Formula  Method  Remark  Result
Pd(111) grown on Ti(10-10)  r2SCAN+rVV10  -  work of separation 5.52 J/m²; shortest distance across 2.46 Å; contact potential 1.30 eV
Cu(111) on N-ended TaN(10−12) (tungsten carbide structure)  r2SCAN+rVV10  -  work of separation 2.02 J/m²; work of adhesion (at most twice the metal's surface energy) 2.02 J/m²; contact angle 84.8 degrees; spacing 1.56 Å
PtSi(011) grown on trigonal La2O3(01-11)  r2SCAN+rVV10  this method failed a lab check: work of separation  work of separation 1.76 J/m²
NiSb2(010) grown on Ta2Si(101)  r2SCAN+rVV10  -  work of separation 2.34 J/m²; shortest distance across 2.37 Å; contact potential 0.64 eV
LaCuOS(001) grown on InGa3N4(010) [wurtzite (11-20)]  r2SCAN+rVV10  -  work of separation 2.03 J/m²; shortest distance across 1.92 Å; interface dipole 0.00 eV
F-43m ZnS(110) on Pmc21 InGaN2(100) [wurtzite (11-20)]  r2SCAN+rVV10  -  work of separation 0.924 J/m²; shortest distance across 1.96 Å; interface dipole 0.948 eV
SrMg2As2(10-11) grown on Ge(111), coincidence cell 3  r2SCAN+rVV10  -  work of separation 0.904 J/m²; shortest distance across 2.59 Å; interface dipole -1.64 eV
InGaP2(100) [zincblende (110)] grown on Ca3SiO(100)  r2SCAN+rVV10  -  work of separation 1.49 J/m²; shortest distance across 2.50 Å
C2/c Cu6Sn5(100) on P-3m1 Ta2C(01-11)  r2SCAN+rVV10  -  work of separation 2.69 J/m²; shortest distance across 2.02 Å; contact potential -0.0421 eV
AuSn4(010) grown on YPt3(100)  r2SCAN+rVV10  -  work of separation 3.05 J/m²; shortest distance across 2.65 Å
film of K(110) on aluminium diboride-type MgB2(10−11)  r2SCAN+rVV10  -  work of separation 0.77 J/m²; work of adhesion (at most twice the metal's surface energy) 0.26 J/m²; contact angle 0 degrees; spacing 2.61 Å
ThOS(001) grown on cubic PbTiO3(100)  r2SCAN+rVV10  -  work of separation 0.82 J/m²; shortest distance across 2.64 Å; interface dipole -0.62 eV
Sn(110) grown on FePd(101)  r2SCAN+rVV10  -  work of separation 2.33 J/m²; shortest distance across 2.57 Å; contact potential -0.198 eV
Bi2Se3(0001) grown on GeSb2Te4(0001)  r2SCAN+rVV10  -  work of separation 0.33 J/m²; shortest distance across 3.73 Å
Fm-3m SrF2(111) on Fdd2 Ag2O3(110)  r2SCAN+rVV10  -  work of separation 0.623 J/m²; shortest distance across 2.08 Å; interface dipole -0.748 eV
Tc(0001) grown on Li3PO4(100)  r2SCAN+rVV10  this method failed a lab check: work of separation  work of separation 0.775 J/m²